aluminium nitride [R3m]
functional: r²SCAN
remark: signs depend on the cell's orientation
33 component of the linear electro-optic tensor r: -1.60 pm/V

Ca$_{2}$SiB$_{2}$O$_{7}$ [P$\bar{4}$2$_{1}$m]
functional: r²SCAN
remark: signs depend on the cell's orientation
41 component of the linear electro-optic tensor r: -0.41 pm/V
63 component of the linear electro-optic tensor r: -0.29 pm/V

RbNbB$_{2}$O$_{6}$ [Pmn2$_{1}$]
functional: r²SCAN
remark: signs depend on the cell's orientation
33 component of the linear electro-optic tensor r: -2.23 pm/V
13 component of the linear electro-optic tensor r: 1.80 pm/V
23 component of the linear electro-optic tensor r: 0.74 pm/V
51 component of the linear electro-optic tensor r: -0.67 pm/V
42 component of the linear electro-optic tensor r: -0.28 pm/V

ZnGaAlSe$_{4}$ [I$\bar{4}$]
functional: r²SCAN
remark: signs depend on the cell's orientation
63 component of the linear electro-optic tensor r: -2.76 pm/V
41 component of the linear electro-optic tensor r: -2.71 pm/V
51 component of the linear electro-optic tensor r: 0.37 pm/V
13 component of the linear electro-optic tensor r: 0.32 pm/V